{"formula": "PtRhCa6", "sg": "No. 163", "xc": "r2SCAN meta-GGA", "ρph(300 K) along the best-conducting direction (r2SCAN) [micro-ohm cm]": 25.04}
{"formula": "Sr2Cu3Zn8Al6", "sg": "R-3m", "xc": "r2SCAN meta-GGA", "ρph(300 K) along the best-conducting direction (r2SCAN) [micro-ohm cm]": 18.83, "r2SCAN electrical resistivity anisotropy ratio (max/min)": 1.02, "phonon-limited resistivity at 77 K from the Ziman formula (r2SCAN) [micro-ohm cm]": 2.76, "phonon-limited (1/ρ)(dρ/dT) at T = 300 K from r2SCAN [% per K]": 0.371, "r2SCAN Drude scattering time τ at 300 K [fs]": 15.5, "Drude plasma frequency calculated with r2SCAN [eV]": 4.08}
{"formula": "ScV2MoC3H", "sg": "No. 160", "xc": "r2SCAN meta-GGA", "ρph(300 K) along the best-conducting direction (r2SCAN) [micro-ohm cm]": 80.65, "r2SCAN electrical resistivity anisotropy ratio (max/min)": 1.25, "phonon-limited resistivity at 77 K from the Ziman formula (r2SCAN) [micro-ohm cm]": 6.13, "phonon-limited (1/ρ)(dρ/dT) at T = 300 K from r2SCAN [% per K]": 0.494, "r2SCAN Drude scattering time τ at 300 K [fs]": 7.8, "Drude plasma frequency calculated with r2SCAN [eV]": 2.70}